First-principles data

Mg₆S₅Te (No. 146) / B3LYP / calculated electronic band gap 4.1 eV
InO₄V (No. 30) / DFT-LDA (remark: doubtful: it includes the strain energy of another functional's geometry) / formation energy per atom -2.3 eV per atom